DFT results

Within r²SCAN, orthorhombic La-Y-Rh-Pt compound LaYRhPt [Amm2, #38] is found to have a volume of the unit cell (8 atoms) of 183.8 Å³. monoclinic rubidium strontium beryllium chloride RbSrBeCl₅ [C2/c, #15] was studied in r2SCAN+rVV10, where its volume of the unit cell equals 946.9 Å³, its number of formula units Z equals 4 and its volume per atom equals 29.59 Å³. Rb2ScPuTe4 [P2/m] was studied in r2SCAN+rVV10, where its volume of the unit cell (Z = 1) equals 289.4 Å³ and its volume per atom equals 36.17 Å³. monoclinic ordered ZnS₀.₂₅Se₀.₇₅ [Cc, #9] was studied in GGA-PBEsol (remark: doubtful: it relaxed to a cell whose proportions differ from the given one's by over 8%), where its volume of the unit cell equals 688.1 Å³ and its number of atoms in the cell equals 32. Within r²SCAN, Zr3Ta2C5 [R-3m] is found to have a volume of the unit cell (hexagonal axes, Z = 3) of 365.7 Å³. orthorhombic platinum gallium antimonide Pt₂GaSb [Pmn2₁, #31] was studied in PET-MAD-S 1.6 (machine-learned potential), where its volume of the unit cell (Z = 2) equals 143.6 Å³. hexagonal zirconium gallium phosphide Zr₆Ga₂P [P-62m, #189] was studied in rMS-RPBEl, where its volume of the unit cell equals 180.2 Å³ and its number of atoms in the cell equals 9. Within GGA-PBEsol, cubic ordered Cs₀.₇₅K₀.₂₅F [Pm-3m, #221] is found to have a volume of the unit cell (8 atoms) of 199.4 Å³. Within MEAM (force field), tetragonal Mn-Fe-Co compound Mn₂FeCo [P4/mmm, #123] is found to have a volume of the unit cell of 46.68 Å³, a number of formula units Z of 1 and a volume per atom of 11.67 Å³. Within r²SCAN, ullmannite-type BiIrTe is found to have a volume of the unit cell (Z = 4) of 283.3 Å³. Within r²SCAN, monoclinic Ba-Mg-Ag compound BaMg₉Ag₃ [C2/m, #12] is found to have a volume of the unit cell of 594.9 Å³ and a number of atoms in the cell of 26. Within r2SCAN+D3(BJ)-ATM, CsAuF4 [Immm] is found to have a volume of the unit cell of 444.5 Å³, a number of formula units Z of 4 and a volume per atom of 18.52 Å³. orthorhombic HfZrLiCuSn₄ [Pmm2, #25] was studied in r²SCAN, where its volume of the unit cell equals 161.2 Å³ and its number of atoms in the cell equals 8. trigonal calcium copper selenide CaCu₂Se₂ [P-3m1, #164] was studied in r²SCAN, where its volume of the unit cell (Z = 1) equals 97.56 Å³. Within MACE-MPA-0 (machine-learned potential), orthorhombic W-Ir-Pt compound W₂IrPt [Pmm2, #25] is found to have a volume of the unit cell (4 atoms) of 60.86 Å³. orthorhombic ruthenium tungsten oxide RuW₃O₈ [Immm, #71] was studied in HISS, where its volume of the unit cell (24 atoms) equals 262.7 Å³ and its volume per atom equals 10.95 Å³. Within r²SCAN, CaLaHg6 [P-6m2] is found to have a volume of the unit cell (Z = 1) of 202.9 Å³ and a volume per atom of 25.36 Å³. TaAg2In [F-43m] was studied in SCAN, where its volume of the unit cell (16 atoms) equals 290.4 Å³ and its volume per atom equals 18.15 Å³. Mg2Pt3O8 [R-3m] was studied in r²SCAN, where its volume of the unit cell (hexagonal axes) equals 457.9 Å³ and its number of atoms in the cell equals 39. cubic BaSnO3 [Pm-3m] was studied in r²SCAN, where its volume of the unit cell (Z = 1) equals 70.50 Å³ and its volume per atom equals 14.10 Å³. orthorhombic Co₂OBr₂ [Fddd, #70] was studied in r2SCAN+rVV10, where its volume of the unit cell (40 atoms) equals 692.0 Å³. monoclinic Cu₂CdGeTe₂S₂ [C2, #5] was studied in r2SCAN+rVV10, where its volume of the unit cell (16 atoms) equals 376.6 Å³. orthorhombic cadmium arsenide CdAs₂ [Pna2₁, #33] was studied in r²SCAN, where its volume of the unit cell (12 atoms) equals 330.0 Å³. Within GGA-PBEsol, orthorhombic Mo₂BC [Cmcm, #63] is found to have a volume of the unit cell (Z = 4) of 162.7 Å³.